We ran r2SCAN with spin–orbit coupling on Zn2Si2AsP3 (C2) and found that its electrical conductivity per relaxation time σ/τ of the undoped material in its most conductive direction at 900 K is 0.0011 ×10¹⁸ per Ω m s, its undoped electrical conductivity over relaxation time along the second principal axis at 900 K is 0.00093 ×10¹⁸ per Ω m s and its undoped σ/τ along the least conducting axis at 900 K is 0.00089 ×10¹⁸ per Ω m s.
We ran r2SCAN with spin–orbit coupling on tetragonal Ag₂SrGe₂ (I4/mmm) (remark: The undoped crystal's own electrons and holes change the coefficient by 10 μV/K or more up to 10²⁰ per cm³ at 300 K, up to 10²¹ at 600 K and up to 10²¹ at 900 K, and the second set's often at heavier doping and lower temperature too. Those values hang on the overlap, and on giving electrons and holes the same relaxation time. r2SCAN can close a real gap) and found that its intrinsic σ/τ along the a axis at room temperature is 480 ×10¹⁸ per Ω m s, its intrinsic σ/τ along the a axis at 600 K is 480 ×10¹⁸ per Ω m s, its intrinsic σ/τ along the a axis at 900 K is 480 ×10¹⁸ per Ω m s, its intrinsic c-axis conductivity per unit relaxation time (σc/τ) at room temperature is 790 ×10¹⁸ per Ω m s, its intrinsic c-axis conductivity per unit relaxation time (σc/τ) at T = 600 K is 790 ×10¹⁸ per Ω m s and its intrinsic c-axis conductivity per unit relaxation time (σc/τ) at T = 900 K is 790 ×10¹⁸ per Ω m s.
We ran r2SCAN with spin–orbit coupling on monoclinic SnY₂Te₄ (C2/m) (remark: The undoped crystal's own electrons and holes change the coefficient by 10 μV/K or more up to 10¹⁸ per cm³ at 600 K and up to 10¹⁹ at 900 K, and the second set's often at heavier doping and lower temperature too. Those values, of which some even have their sign reversed, hang on the gap, and on giving electrons and holes the same relaxation time. r2SCAN usually makes a gap too narrow. HSE06 gives these bands a gap of 0.77 eV) and found that its undoped σ/τ along the least conducting axis at room temperature is 3.8e-05 ×10¹⁸ per Ω m s, its undoped σ/τ along the least conducting axis at 600 K is 0.026 ×10¹⁸ per Ω m s and its undoped σ/τ along the least conducting axis at 900 K is 0.28 ×10¹⁸ per Ω m s.
We ran HSE06 with spin–orbit coupling on TiP-type HfAs (P6₃/mmc) and found that its intrinsic σ/τ along the a axis at room temperature is 170 ×10¹⁸ per Ω m s, its intrinsic σ/τ along the a axis at 600 K is 180 ×10¹⁸ per Ω m s, its intrinsic σ/τ along the a axis at 900 K is 190 ×10¹⁸ per Ω m s, its intrinsic c-axis conductivity per unit relaxation time (σc/τ) at room temperature is 84 ×10¹⁸ per Ω m s, its intrinsic c-axis conductivity per unit relaxation time (σc/τ) at T = 600 K is 86 ×10¹⁸ per Ω m s and its intrinsic c-axis conductivity per unit relaxation time (σc/τ) at T = 900 K is 91 ×10¹⁸ per Ω m s.